Simulation summary

* ordered LiCl₀.₅I₀.₅ (I4̄2d), -1.5% biaxial strain in the (001) plane: DFT-PBEsol static dielectric constant 5
* BaCaTa2O7 (Immm): DFT-r2SCAN static dielectric constant 46